Compound & Space group & Functional & Cell volume (Z = 4) [Å³] & Volume per atom [Å³] \\
\hline
LiAlSeBr$_{2}$ & Cc, no. 9 & DFT-r2SCAN & 548.6 & 27.43 \\